DFT results

Calculations on hexagonal VS2 (P63mc) with r2SCAN+rVV10 yield a magnetic moment per atom of 0.33 μ_B/atom.
Calculations on Pb_Ag in tetragonal Ag4SSe (P4mm) (1/16 substitution) with BLYP (remark: doubtful: the moment doesn't fit the electron count, so bands are partly filled on this k-mesh) yield a calculated occupied-unoccupied gap of 0.000 eV.
With DFT-r2SCAN, we obtain for tetragonal Rh3Ti2Sc (P4/mmm) a ρ × λ (worst axis) of 12.0 ×10⁻¹⁶ Ω m².
Calculations on Ca vacancy in SrCaF4 (R-3m) with r2SCAN with HSE06 band edges (remark: further charges may be stable) yield a number of unpaired electrons per defect of charge 0 of 0.00, a number of unpaired electrons per defect of charge -1 of 1 and a number of unpaired electrons per defect of charge -2 of 0.00.
With DFT-r2SCAN, we obtain for LaYMg14 (P-6m2) an ε2 at 0.5 eV excluding the intraband (Drude) term of 163, an ε2 at 0.75 eV excluding the intraband (Drude) term of 75, an ε2 at 1 eV excluding the intraband (Drude) term of 49, an ε2 at 1.25 eV excluding the intraband (Drude) term of 36, an ε2 at 1.5 eV excluding the intraband (Drude) term of 33 and an ε2 at 2 eV excluding the intraband (Drude) term of 15.
With DFT-r2SCAN, we obtain for tetragonal In2LiNaTe4 (I-4) a lowest zone-center optical phonon frequency (negative if imaginary) of 37.96 cm-1.
With DFT-r2SCAN, we obtain for FeIr5 (Cmmm) an E_f of -0.05 eV/atom.
With DFT-r2SCAN, we obtain for orthorhombic Fe2U3Ge7 (Cmmm) a bare plasma frequency ωpl of 2.52 eV, a Fermi velocity vF (rms) of 2.76 ×10⁵ m/s, a λ × ρ0 of 26.4 ×10⁻¹⁶ Ω m², a smallest principal plasma frequency of 1.55 eV, a largest principal plasma frequency of 2.92 eV and a ρλ along the most favorable axis of 20.1 ×10⁻¹⁶ Ω m².
Calculations on trigonal GeTe2 (P-3m1) with G0W0@r2SCAN yield a τe at 2 eV (G₀W₀) of 12.3 fs, an inelastic mean free path of electrons at 2 eV from one-shot GW of 9.9 nm, an inelastic mean free path of electrons at 5 eV from one-shot GW of 2.2 nm, a τh at 2 eV (G₀W₀) of 4.3 fs and a G0W0 hole inelastic mean free path at 2 eV of 4.7 nm.
Calculations on Rb2NaCaF6 (Fm-3m) with DFT-r2SCAN (remark: doubtful: the average over energy may be far from the value at the Fermi level itself, and can even change the other way) yield a density of electronic states g(E) within roughly 0.2 eV on either side of the Fermi level of 2.053 states/eV per atom.
Calculations on orthorhombic In2Te2S (Imm2) (at a temperature of 300 K) with r2SCAN+rVV10 yield an upper cut-off frequency enclosing 50% of the integrated spectral thermal conductivity κ(ω) of 32 cm-1 and an upper cut-off frequency enclosing 90% of the integrated spectral thermal conductivity κ(ω) of 61 cm-1.
With PET-OMAD-S (machine-learned potential), we obtain for monoclinic Ga3InZn (Cm) a G_VRH of 14.86 GPa, a VRH-averaged elastic modulus E of 40.90 GPa, a Poisson's ratio νH in the Hill approximation of 0.377, a longitudinal sound speed in the polycrystalline material of 3.337 km/s, a polycrystalline shear wave velocity of 1.485 km/s and an elastic Debye temperature θD of 186.3 K.
Calculations on tetragonal Ga3Pt4PdSr2 (P-4m2) with DFT-r2SCAN yield an average Bader volume per Sr atom of 17.4 Å^3, an average Bader volume per Pd atom of 19.2 Å^3, an average Bader volume per Pt atom of 24.3 Å^3 and an average Bader volume per Ga atom of 14.6 Å^3.
Calculations on orthorhombic Ga2AuPd3 (Ibam) with DFT-r2SCAN yield a C_abs/V of a small sphere in water (400–700 nm) of 17 μm²/μm³ and a C_abs/V of a small sphere in water (700–1350 nm) of 5.6 μm²/μm³.
With PET-OMat-S (machine-learned potential), we obtain for Ir2Ga3 (P-3m1) a lowest zone-center optical phonon frequency (negative if imaginary) of 94.71 cm-1.
Calculations on monoclinic NbMoVS6 (Cm) (+2% equibiaxial strain in (001)) with r2SCAN+D3(BJ) yield a maximum distance from Nb to its first-shell neighbors of 2.479 Å and a strain perpendicular to the (001) plane of -0.809 %.